Computed values

Task: estimate the r²SCAN+U result for In2CrF6 in P-1.
Answer: mean local plus induced spin moment per Cr atom 4 μB

Task: estimate the r²SCAN+U result for orthorhombic CaNi2O4 in Pbcm.
Answer: mean local plus induced spin moment per Ni atom 1 μB

Task: estimate the DFT (r2SCAN) result for tetragonal LaAcCuO4 in I4mm.
Answer: mean local plus induced spin moment per Cu atom 0.64 μB

Q: What does r²SCAN+U give for monoclinic vanadium(IV) carbonate in C2/c?
A: The mean local plus induced spin moment per V atom is 1 μB.

Q: What does r²SCAN+U give for CaMnF6 in C2/m?
A: The mean local plus induced spin moment per Mn atom is 3 μB.

Task: estimate the r²SCAN+U+rVV10 result for CsMoH2Cl8 in P-1.
Answer: mean local plus induced spin moment per Mo atom 1 μB

Q: What does r²SCAN+U give for rhodochrosite (manganese carbonate)?
A: The mean local plus induced spin moment per Mn atom is 5 μB.

Q: What does DFT (r2SCAN) give for tetragonal Tl2TcClF5 in I4mm?
A: The mean local plus induced spin moment per Tc atom is 3 μB.

Task: estimate the DFT (r2SCAN) result for monoclinic BaAg2RuF8 in P2/m.
Answer: mean local plus induced spin moment per Ru atom 2 μB

Q: What does DFT (r2SCAN) give for cubic NbV4Sn in F-43m?
A: The mean local plus induced spin moment per V atom is 0.27 μB.

Task: estimate the r²SCAN+U result for tetragonal EuMg3SiN4 in I41/a.
Answer: mean local plus induced spin moment per Eu atom 6.99 μB

Q: What does r²SCAN+U give for FeGe2O4 in Imma?
A: The mean local plus induced spin moment per Fe atom is 4 μB.

Q: What does DFT (r2SCAN) give for cubic Sr2CuFeO6 in Fm-3m?
A: The mean local plus induced spin moment per Fe atom is 4.77 μB.

Q: What does r²SCAN+U give for monoclinic SrCa2VF8 in P2/m?
A: The mean local plus induced spin moment per V atom is 3 μB.

Task: estimate the r²SCAN+U result for SrEu(OH)2I2 in Cm.
Answer: mean local plus induced spin moment per Eu atom 6.98 μB

Task: estimate the r²SCAN+U result for orthorhombic KVCl2F2 in Cmmm.
Answer: mean local plus induced spin moment per V atom 2 μB